Simulation summary

Formula  Space group  Functional  Result
Sr2CaBN3  P4/mmm  SevenNet-l3i5 (machine-learned potential)  unit cell volume 117.6 Å³; number of atoms in the cell 7
Zn6TcO8  Fm-3m, no. 225  DFT (r2SCAN)  conventional cell volume 628.8 Å³; number of atoms in the cell 60
MgCu2Zn3  P6/mmm, no. 191  OFR2  cell volume V 87.44 Å³; number of formula units Z 1
GeSb  Fm-3m, no. 225  DFT (r2SCAN)  volume of the unit cell (8 atoms) 192.1 Å³
MnOsF6  R-3, no. 148  r2SCAN+U  volume of the unit cell (hexagonal axes) 324.2 Å³; number of formula units Z 3
Mg5Ag2P4  I-42m  DFT (r2SCAN)  volume of the unit cell (22 atoms) 446.8 Å³
NbVAg8  Cmmm, no. 65  PET-OMat-S (machine-learned potential)  unit-cell volume (20 atoms) 347.7 Å³
HfZrTi2As2  Cmcm, no. 63  DFT (r2SCAN)  cell volume V (24 atoms) 419.2 Å³